Ta3Cu2 (space group I4/mmm) by rev-vdW-DF2 => density of states within about 0.2 eV of the Fermi level 0.569 states/eV per atom
cubic AgTeF6 (space group Fm-3m), (111) biaxial strain, ε = +0.8% by r²SCAN => density of states within about 0.2 eV of the Fermi level 0.177 states/eV per atom, energy relative to the unstrained cell 0.140 meV/atom, mean in-plane stress, positive in tension 0.132 GPa